Compound	Space group	Functional	Lowest ω_opt(Γ) (< 0 if imaginary) [cm⁻¹]
Sc2LaNSe2	P-3m1, #164	HISS	98.03